Computed values

We ran SG4 on Cu2GeS2Te in Cm and found that its unit cell volume (Z = 2) is 243.1 Å³.